r2SCAN+U run on CeHfF7 (No. 4) finished: magnetization = 0.076 T
r2SCAN+rVV10 run on NaEu(C2O4)(SO3)·3H2O (P-1) finished: magnetization = 0.32 T